DFT results

[r2SCAN] Tm15Co20Ni13 (F-43m, no. 216), neutral missing Ni atom (remark: 4f moments left out): ΔM_tot per vacancy = -0.32 μB